crystal & symmetry & functional & current-weighted electron mean free path at room temperature [nm] & magnitude of the current spin polarization [%] \\
\hline
MnRu2Ge & No. 225 & DFT-PBEsol & 3.5 & 0.0 \\